TaAu₂AgTe₄ (space group P4̄2m), point defect Hᵢ | the study of a defect in HSE06 (with r²SCAN+rVV10's lattice and size correction) | donor level below the CBM (HSE06): 1.33 eV | EA − E_VBM of the defect (HSE06): 0.33 eV | depth of the deepest CTL from the closest band edge (HSE06 hybrid functional): 0.33 eV | HSE06 defect formation energy of interstitial hydrogen in the +1 charge state (Fermi level at the VBM, H₂ gas reservoir): 1.66 eV